{"formula": "ZrTi2Ni9", "sg": "R-3m", "xc": "HSE06 with spin–orbit coupling", "undoped Seebeck coefficient (300 K) [μV/K]": -5, "undoped Seebeck coefficient (600 K) [μV/K]": 3, "undoped Seebeck coefficient (900 K) [μV/K]": 16}
{"formula": "monoclinic Ta4CN", "sg": "C2/m", "xc": "PET-OMat-S (machine-learned potential)", "lowest optical phonon at the zone centre (negative if imaginary) [cm⁻¹]": 91.46}